* Li2InSbSe4 (I-4m2): MS-B86bl unit-cell volume 362.4 Å³, number of atoms in the cell 16
* Zr4Ta17Mn16 (I4/mmm): r2SCAN unit-cell volume (74 atoms) 1130 Å³, volume per atom 15.27 Å³
* AgPdZr2F11 (C2/m): r2SCAN unit-cell volume 465.3 Å³, number of atoms in the cell 30
* CuIn3 (Pm-3m): MACE-MPA-0 (machine-learned potential) unit-cell volume 91.12 Å³, number of formula units Z 1, volume per atom 22.78 Å³